Computed values

[r2SCAN] amorphous Mo₀.₆₅Ni₀.₃₅ alloy (remark: a learned potential made the glass; this method failed its lab check): total thermal conductivity at 600 K = 14.0 W/m-K
[r2SCAN] amorphous Mo₀.₆₁Ti₀.₂₆Al₀.₁₃ alloy (remark: a learned potential made the glass; some cells are partly ordered; this method failed its lab check): total thermal conductivity at 100 K = 2.34 W/m-K, total thermal conductivity at 150 K = 3.34 W/m-K, total thermal conductivity at 200 K = 4.27 W/m-K, total thermal conductivity at 250 K = 5.18 W/m-K, total thermal conductivity at 400 K = 7.87 W/m-K, total thermal conductivity at 500 K = 9.69 W/m-K